DFT results

Q: What does AMSET without the carriers' screening of phonons (r²SCAN's bands fitted to HSE06's, with spin-orbit coupling) give for triclinic Y2Sc2Te3Se2S2 in P-1 (temperature: 600, bands: hse06, carriers: holes, doping: 19)?
A: The Fröhlich scattering fraction for holes in the impurity-free crystal at 600 K is 65 %, the Fröhlich scattering rate for holes in the pristine material at 600 K is 81.0 per ps, the AMSET electrical conductivity at 600 K for a hole concentration of 10¹⁹ cm⁻³ is 180 S/cm and the Seebeck coefficient calculated with AMSET at 600 K and a hole concentration of 10¹⁹ cm⁻³ is 348 μV/K.

Q: What does AMSET without the carriers' screening of phonons (r²SCAN's bands fitted to HSE06's, with spin-orbit coupling) give for rhombohedral LiGe2SbTe4 in R3m (temperature: 600, bands: hse06, carriers: holes, doping: 19)?
A: The Fröhlich scattering fraction for holes in the impurity-free crystal at 600 K is 87 %, the Fröhlich scattering rate for holes in the pristine material at 600 K is 108.4 per ps, the AMSET electrical conductivity at 600 K for a hole concentration of 10¹⁹ cm⁻³ is 48 S/cm and the Seebeck coefficient calculated with AMSET at 600 K and a hole concentration of 10¹⁹ cm⁻³ is 351 μV/K.